Computed values

Crystal & Space group & Theory & Remark & Result \\
\hline
tetragonal CsBrF & No. 139 & PBEsol & - & unit cell volume 358.8 Å³; number of atoms in the cell 12 \\
tetragonal TiIrPt2 & No. 123 & r2SCAN & - & unit cell volume (4 atoms) 58.92 Å³ \\
monoclinic ScBiGa4Al2N8 & No. 6 & PBEsol & - & unit cell volume (Z = 1) 198.5 Å³ \\
orthorhombic ordered Zr0.25Ti0.75Si2 & No. 25 & RPBE & - & unit cell volume (12 atoms) 183.3 Å³ \\
tetragonal Cr5B3 & No. 140 & rev-vdW-DF2 & - & unit cell volume (32 atoms) 290.6 Å³; volume per atom 9.080 Å³ \\
triclinic Ge3Se2S & No. 2 & rVV10 & doubtful: it relaxed to a cell whose proportions differ from the given one's by over 8% & unit cell volume (12 atoms) 294.1 Å³ \\
cubic MgPd2Sb & No. 225 & PBE & - & unit cell volume (Z = 4) 281.1 Å³ \\
tetragonal Mg4SSeTe2 & No. 111 & MACE-MPA-0 (machine-learned potential) & - & unit cell volume 236.5 Å³; number of formula units Z 1 \\
tetragonal Tl4SnTe3 & No. 140 & r2SCAN+rVV10 & - & unit cell volume (32 atoms) 1015 Å³; volume per atom 31.73 Å³ \\
rhombohedral B2NP & No. 160 & rev-vdW-DF2 & - & unit cell volume (hexagonal axes, Z = 3) 106.5 Å³ \\
orthorhombic Cu8Ag & No. 71 & r2SCAN & - & unit cell volume 218.5 Å³; number of atoms in the cell 18 \\
monoclinic Ag2HfS2Te & No. 12 & PET-OMAD-S (machine-learned potential) & - & unit cell volume 591.0 Å³; number of formula units Z 4 \\
ZrGeO4 & R-3m & rigid-ion Morse (force field) & - & unit cell volume (hexagonal axes, Z = 6) 957.8 Å³ \\
RbEuHf2O6 & P-31m & r2SCAN & - & unit cell volume 196.9 Å³; number of formula units Z 1 \\
CsIr3Te8 & C2/m & r2SCAN & - & unit cell volume 760.3 Å³; number of atoms in the cell 24 \\
tetragonal MoTcRh2 & No. 123 & r2SCAN & - & unit cell volume 56.76 Å³; number of atoms in the cell 4; volume per atom 14.19 Å³ \\
cotunnite-type barium difluoride & - & optB88-vdW & - & unit cell volume 216.2 Å³; number of atoms in the cell 12; volume per atom 18.02 Å³ \\
tetragonal Hf2PtAg3 & No. 99 & r2SCAN & - & unit cell volume 108.3 Å³; number of formula units Z 1; volume per atom 18.05 Å³ \\
rhombohedral MgSiS3 & No. 148 & PET-OMAD-S (machine-learned potential) & - & unit cell volume (hexagonal axes, Z = 6) 526.9 Å³ \\
trigonal V2TiS5Te & No. 156 & r2SCAN+D3(BJ) & - & unit cell volume (9 atoms) 173.4 Å³; volume per atom 19.27 Å³ \\
monoclinic CaPb3Ge2O8 & No. 5 & PBEsol0 & - & unit cell volume (Z = 2) 415.4 Å³ \\
Ba2NH & P-3m1 & PET-OMAD-S (machine-learned potential) & - & unit cell volume (4 atoms) 89.56 Å³ \\
tetragonal Au2AgZn & No. 123 & HSE03 & - & unit cell volume (Z = 1) 67.09 Å³ \\
trigonal GaAl2C & No. 156 & r2SCAN & - & unit cell volume 120.6 Å³; number of atoms in the cell 8 \\
monoclinic CoAl (cobalt monoaluminide) & No. 8 & SevenNet-0 (machine-learned potential) & - & unit cell volume 146.1 Å³; number of atoms in the cell 12; volume per atom 12.18 Å³ \\
monoclinic C26H20N2O4Te4 & No. 15 & rVV10 & - & unit cell volume 2696 Å³; number of atoms in the cell 224 \\
CaTi2O4-type magnesium chromite & - & RPBE & - & unit cell volume (Z = 4) 274.1 Å³ \\
tetragonal K2PdBr4 (dipotassium tetrabromopalladate) & No. 123 & PBEsol & - & unit cell volume 231.7 Å³; number of formula units Z 1; volume per atom 33.10 Å³ \\
trigonal PbSi11 & No. 156 & PBEsol & - & unit cell volume 255.3 Å³; number of atoms in the cell 12 \\
cubic BeSeO & No. 198 & MACE-MPA-0 (machine-learned potential) & - & unit cell volume (Z = 4) 139.6 Å³ \\
hexagonal LuTa7O19 & No. 188 & r2SCAN & - & unit cell volume 662.0 Å³; number of atoms in the cell 54 \\
CsLiSnBr6 & P312 & rev-vdW-DF2 & - & unit cell volume (Z = 1) 342.8 Å³ \\